Formula  Space group  Theory  Cell volume V (14 atoms) [Å³]  Volume per atom [Å³]
Y$_{3}$Ga$_{2}$Ge$_{2}$  C2/m, monoclinic  r²SCAN  309.8  22.13